GGA-PBEsol predicts that K2PRb (P4/mmm) (P4/mmm ordered phase, 33% dissimilar pairs) has a DOS within ~0.4 eV of E_F of 0.677 states/eV per atom and a relative energy E_rel (reference: Fm-3m ordering) of 244.0 meV/atom. r²SCAN gives F6Na2Ru (P42/mnm) (remark: the magnetic order is undecided) a largest site-resolved magnetic moment of 1.17 Bohr magnetons, a saturation magnetic polarisation J_s of 0.00 T and a ferromagnetic stabilization energy relative to the lowest competing magnetic order of 0.0 meV per magnetic atom. evGW0@PBEsol predicts that BaCaGeS4 (P21/m) has a computed E_g (direct) of 4.291 eV. HSE predicts that the V_Si-As_Si complex in zinc-blende GeSi (F-43m) (ordered alloy) (remark: As_Si–v_Si(-1) can rearrange into a lower defect; another spin is within 0.1 eV) has a total magnetisation (charge state -1) of 2 Bohr magnetons. r²SCAN+D3(BJ)-ATM gives Cs3MoNaO8W (P3m1) (under biaxial strain of +1% in the (0001) plane, other dimensions fixed) a relative permittivity ε_r (electronic contribution, averaged over directions) of 2.688, a direction-averaged n(0) of 1.639 and an optical birefringence (extraordinary minus ordinary) of 0.033. r²SCAN predicts that Ca3Pd8Zn (R3m) has an ε_2 at 3 eV excluding the intraband (Drude) term of 9.9 and an ε_2 at 5 eV excluding the intraband (Drude) term of 5.3. r²SCAN + SOC gives electrons in Ba2In2O5 (P4/mmm) (remark: The undoped crystal's own electrons and holes change the coefficient by 10 μV/K or more up to 10¹⁸ per cm³ at 900 K, and the second set's often at heavier doping and lower temperature too. Those values hang on the gap, and on giving electrons and holes the same relaxation time. r2SCAN usually makes a gap too narrow. HSE06 gives these bands a gap of 1.45 eV) a Seebeck coefficient (1e+18 cm⁻³ doping, 900 K) of -338 μV/K, a Seebeck coefficient (1e+19 cm⁻³ doping, 900 K) of -257 μV/K and a Seebeck coefficient (1e+20 cm⁻³ doping, 900 K) of -101 μV/K. r²SCAN+rVV10 predicts that HgSe4Y2 (Fd-3m) has a net magnetization of 0.00 μB per atom.